{"compound": "alpha-stannous sulfide", "space_group": "Pnma", "system": "at 300 K", "method": "r²SCAN+rVV10", "a-axis lattice thermal conductivity of a single 100 nm grain [W m-1 K-1]": 1.1, "b-axis lattice thermal conductivity of a single 100 nm grain [W m-1 K-1]": 3.2, "lattice thermal conductivity along the c axis within a single 100 nm grain [W m-1 K-1]": 1.7}
{"compound": "BaLu₂Te₄", "space_group": "Pnma", "system": "at 300 K", "method": "r²SCAN+rVV10", "a-axis lattice thermal conductivity of a single 100 nm grain [W m-1 K-1]": 0.91, "b-axis lattice thermal conductivity of a single 100 nm grain [W m-1 K-1]": 1.9, "lattice thermal conductivity along the c axis within a single 100 nm grain [W m-1 K-1]": 0.99}